Simulation summary

| Formula | Space group | System | Functional | Mean isomer shift against InSb [mm/s] |
|---|---|---|---|---|
| Ba2AuSb3 | Fmmm, #69 | Sb-121 Mossbauer data | r2SCAN+rVV10 | -0.64 |
| Ba2Pt4CuSb3 | P-4m2 | 121Sb Mössbauer spectrum | r2SCAN meta-GGA | 1.25 |